{"compound": "Li2RhSi2", "space_group": "R-3m, #166", "method": "r2SCAN", "plasma frequency ω_p [eV]": 6.16, "root-mean-square Fermi velocity [×10⁵ m/s]": 8.93, "product of electrical resistivity ρ and carrier mean free path λ [×10⁻¹⁶ Ω m²]": 12.2, "ω_p,min [eV]": 5.55, "max. plasma freq. [eV]": 6.44, "electrical resistivity times electron mean free path (ρ·λ) for transport along the best axis [×10⁻¹⁶ Ω m²]": 11.2}
{"compound": "ZrMn3B2", "space_group": "P6/mmm, #191", "method": "r2SCAN", "plasma frequency ω_p [eV]": 3.97, "root-mean-square Fermi velocity [×10⁵ m/s]": 3.98, "product of electrical resistivity ρ and carrier mean free path λ [×10⁻¹⁶ Ω m²]": 14.0, "ω_p,min [eV]": 3.02, "max. plasma freq. [eV]": 5.38, "electrical resistivity times electron mean free path (ρ·λ) for transport along the best axis [×10⁻¹⁶ Ω m²]": 9.20}
{"compound": "PdAgAu2", "space_group": "Fm-3m, #225", "method": "r2SCAN", "plasma frequency ω_p [eV]": 6.75, "root-mean-square Fermi velocity [×10⁵ m/s]": 10.5, "product of electrical resistivity ρ and carrier mean free path λ [×10⁻¹⁶ Ω m²]": 11.5}
{"compound": "VNiP2", "space_group": "Pnma", "method": "r2SCAN", "plasma frequency ω_p [eV]": 2.86, "root-mean-square Fermi velocity [×10⁵ m/s]": 3.48, "product of electrical resistivity ρ and carrier mean free path λ [×10⁻¹⁶ Ω m²]": 22.6, "ω_p,min [eV]": 2.38, "max. plasma freq. [eV]": 3.21, "electrical resistivity times electron mean free path (ρ·λ) for transport along the best axis [×10⁻¹⁶ Ω m²]": 18.6}
{"compound": "Hf2WNi", "space_group": "P4/mmm", "method": "r2SCAN", "plasma frequency ω_p [eV]": 5.07, "root-mean-square Fermi velocity [×10⁵ m/s]": 4.66, "product of electrical resistivity ρ and carrier mean free path λ [×10⁻¹⁶ Ω m²]": 9.39, "ω_p,min [eV]": 4.26, "max. plasma freq. [eV]": 5.43, "electrical resistivity times electron mean free path (ρ·λ) for transport along the best axis [×10⁻¹⁶ Ω m²]": 8.03}
{"compound": "YNb2Mn9", "space_group": "C2/m, #12", "method": "r2SCAN", "plasma frequency ω_p [eV]": 0.98, "root-mean-square Fermi velocity [×10⁵ m/s]": 1.13, "product of electrical resistivity ρ and carrier mean free path λ [×10⁻¹⁶ Ω m²]": 63.8, "ω_p,min [eV]": 0.78, "max. plasma freq. [eV]": 1.08, "electrical resistivity times electron mean free path (ρ·λ) for transport along the best axis [×10⁻¹⁶ Ω m²]": 52.5}
{"compound": "Ca2PdGe", "space_group": "Amm2", "method": "r2SCAN", "plasma frequency ω_p [eV]": 3.49, "root-mean-square Fermi velocity [×10⁵ m/s]": 4.60, "product of electrical resistivity ρ and carrier mean free path λ [×10⁻¹⁶ Ω m²]": 20.5, "ω_p,min [eV]": 2.03, "max. plasma freq. [eV]": 5.11, "electrical resistivity times electron mean free path (ρ·λ) for transport along the best axis [×10⁻¹⁶ Ω m²]": 10.5}
{"compound": "Y2Se", "space_group": "P-3m1, #164", "method": "r2SCAN+rVV10", "plasma frequency ω_p [eV]": 1.56, "root-mean-square Fermi velocity [×10⁵ m/s]": 2.10, "product of electrical resistivity ρ and carrier mean free path λ [×10⁻¹⁶ Ω m²]": 43.9, "ω_p,min [eV]": 1.30, "max. plasma freq. [eV]": 1.68, "electrical resistivity times electron mean free path (ρ·λ) for transport along the best axis [×10⁻¹⁶ Ω m²]": 37.7}
{"compound": "A15 V3Ir", "space_group": "Pm-3n", "method": "r2SCAN", "plasma frequency ω_p [eV]": 3.93, "root-mean-square Fermi velocity [×10⁵ m/s]": 4.35, "product of electrical resistivity ρ and carrier mean free path λ [×10⁻¹⁶ Ω m²]": 14.1}
{"compound": "ScMg2Sn2", "space_group": "Cmcm, #63", "method": "r2SCAN", "plasma frequency ω_p [eV]": 4.25, "root-mean-square Fermi velocity [×10⁵ m/s]": 7.00, "product of electrical resistivity ρ and carrier mean free path λ [×10⁻¹⁶ Ω m²]": 20.3, "ω_p,min [eV]": 3.53, "max. plasma freq. [eV]": 4.75, "electrical resistivity times electron mean free path (ρ·λ) for transport along the best axis [×10⁻¹⁶ Ω m²]": 17.3}
{"compound": "CaCuAu", "space_group": "P-6m2, #187", "method": "r2SCAN", "plasma frequency ω_p [eV]": 5.90, "root-mean-square Fermi velocity [×10⁵ m/s]": 9.01, "product of electrical resistivity ρ and carrier mean free path λ [×10⁻¹⁶ Ω m²]": 13.1, "ω_p,min [eV]": 4.75, "max. plasma freq. [eV]": 6.39, "electrical resistivity times electron mean free path (ρ·λ) for transport along the best axis [×10⁻¹⁶ Ω m²]": 11.2}
{"compound": "Hf4InAsN2", "space_group": "P-6m2, #187", "method": "r2SCAN", "plasma frequency ω_p [eV]": 3.35, "root-mean-square Fermi velocity [×10⁵ m/s]": 4.52, "product of electrical resistivity ρ and carrier mean free path λ [×10⁻¹⁶ Ω m²]": 21.3, "ω_p,min [eV]": 2.80, "max. plasma freq. [eV]": 3.59, "electrical resistivity times electron mean free path (ρ·λ) for transport along the best axis [×10⁻¹⁶ Ω m²]": 19.3}